Calculated properties

We ran r2SCAN with HSE06 band edges on a Rh-for-Al substitution (RhAl) in sapphire (Al₂O₃) (in the growth that favours it most) (remark: further charges may be stable) and found that its formation energy with Fermi level at valence band top (charge -2) is 12.73 eV, its formation energy with Fermi level at valence band top (charge -3) is 20.88 eV and its formation energy with Fermi level at valence band top (charge -4) is 28.34 eV.
We ran r2SCAN on Zr₈NiCu₃ (space group P4/mmm, no. 123) and found that its mean Bader charge (Ni) is -1.43 e and its mean Bader charge (Cu) is -1.24 e.
We ran r2SCAN on MgAu₂Sb (space group P4/mmm, no. 123) and found that its absorption of a small sphere in water (400 to 700 nm) is 9.4 μm²/μm³ and its absorption of a small sphere in water (700 to 1350 nm) is 4.2 μm²/μm³.
We ran r2SCAN on Nd4Rh4Ge3 (space group C2/c) and found that its volume is 20.6 Å³ per atom.
When spinel MgSc₂Te₄ is calculated with r2SCAN, the band edge's slope at 300 K (valence edge at a fixed lattice) is 0.13 meV/K, the band edge's zero point shift (valence edge at a fixed lattice) is 26 meV and the band edge's shift at 300 K (valence edge at a fixed lattice) is 55 meV.
When chernovite (YAsO₄) is calculated with r2SCAN, the electronic permittivity is 3.34, the ionic permittivity is 6.01, the refractive index is 1.83, the birefringence is 0.116, the reflectance below the gap is 0.086 and the electronic polarisability is 8.22 Å³ per formula unit.
When GeAsP (space group C2, no. 5) is calculated with r2SCAN and r2SCAN+rVV10 (remark: signs depend on the cell's orientation), the electrons' part of the Pockels coefficient (r32) is -1.33 pm/V, the electrons' part of the Pockels coefficient (r43) is -1.37 pm/V, the electrons' part of the Pockels coefficient (r61) is 1.06 pm/V, the electrons' part of the Pockels coefficient (r52) is -1.02 pm/V, the electrons' part of the Pockels coefficient (r12) is 1.19 pm/V and the electrons' part of the Pockels coefficient (r63) is -1.06 pm/V.
We ran r2SCAN on TaNb₂C₂ (space group R-3m, no. 166) and found that its mean Bader basin volume (Ta) is 10.9 Å³, its mean Bader basin volume (Nb) is 15.4 Å³ and its mean Bader basin volume (C) is 11.3 Å³.
We ran r2SCAN+U on GaCrO₃ (space group C2/c, no. 15) (at 600 K) and found that its median free path (heat carriers) is 78 nm, its median speed (heat carriers) is 3.8 km/s and its median lifetime (heat carriers) is 18 ps.
When RbK₂Au₃Sb₂ (space group R-3m, no. 166) is calculated with r2SCAN+rVV10 shifted to the HSE06 gap, the calculated onset above band gap is 0.12 eV, the onset of direct absorption at 10 per μm is 2.04 eV, the direct absorption at 589 nm is 17 per μm and the efficiency of an ideal solar cell 0.5 μm thick by direct absorption is 28.7 %.
When Ac₃ThBi₄ (space group Cmmm, no. 65) is calculated with r2SCAN, the product of λ and the phonons' mean square energy is 19 meV² and the logarithmic mean energy of the phonons that couple in r2SCAN is 9.5 meV.
We ran r2SCAN on Mg₄ZnIn₄ (space group I4/mmm, no. 139) and found that its elastic constant (C11) is 57.8 GPa, its elastic constant (C12) is 48.1 GPa, its elastic constant (C13) is 34.5 GPa, its elastic constant (C33) is 79.9 GPa, its elastic constant (C44) is 10.7 GPa and its elastic constant (C66) is 2.4 GPa.
When a Ga-for-Be substitution (GaBe) in BeSeO₃·H₂O (space group P2₁2₁2₁, no. 19) is calculated with r2SCAN with HSE06 band edges (remark: further charges may be stable), the zero phonon line (hole capture at charge -1) is 3.61 eV, the relaxation energy (hole capture at charge -1) is 1.69 eV, the mean phonon energy (hole capture at charge -1) is 65 meV, the classical barrier to nonradiative capture (hole capture at charge -1) is 0.54 eV, the emission peak if radiative (hole capture at charge -1) is 1.92 eV and the emission width at 300 K (hole capture at charge -1) is 0.85 eV.
When a neutral vacant O site (VO) in tetragonal garnet CaGeO₃ (O-rich) is calculated with r2SCAN, the formation energy is 3.87 eV.
We ran r2SCAN on Rb₂Zn₂F₇ (space group Cmmm, no. 65) and found that its largest spin moment within a sphere is 0.16 μB.
We ran r2SCAN on VO(AsO₄) (space group Cc, no. 9) and found that its energy above hull is 0.0 meV/atom, its cohesive energy is 4.97 eV/atom and its density is 3.91 g/cm³.